Calculated properties

| formula | space group | theory | result |
|---|---|---|---|
| Bi2F8Fe | C2/m | r²SCAN+U+rVV10 | net magnetization 0.00 Bohr magnetons per atom |
| Ac4AuI5 | C2/m | r²SCAN+rVV10 | D(EF) with spin-orbit interaction 0.37 per eV per atom |
| Nb4PtTa4 | I4/mmm | DFT-r2SCAN | ħω_p (intraband, unscreened) 5.11 eV; lowest of the three principal unscreened plasma energies 4.70 eV; lowest volume plasmon energy Ep 13.71 eV; quasi-static Q_LSPR (−ε1/ε2) at 633 nm 0.32; fraction of incident sunlight absorbed by an opaque specimen 33 %; T_lum (film thickness 10 nm) 19 % |
| Cu4LiTh | P6_3mc | DFT-r2SCAN | E_f -0.14 eV/atom |
| CsRbAs2P | Fmmm | r²SCAN+rVV10 | E_f -0.56 eV/atom |
| CuIn2LaNi | P4/nmm | DFT-r2SCAN | Cu 3d orbital occupancy per atom 9.7; mean energy of the filled copper 3d states measured from the Fermi level -3.00 eV; In 5s orbital occupancy per atom 1.2; mean energy of the filled indium 5s states measured from the Fermi level -5.69 eV; In 5p orbital occupancy per atom 2.3; mean energy of the filled indium 5p states measured from the Fermi level -2.27 eV |
| C4Hf5Ta | C2/m | isotropic Eliashberg theory in r²SCAN | superconducting Tc within the isotropic approximation to Eliashberg theory 2.2 K |
| zirconium silicon telluride | P4/nmm | r²SCAN+rVV10 | D(EF) with spin-orbit interaction 0.21 per eV per atom |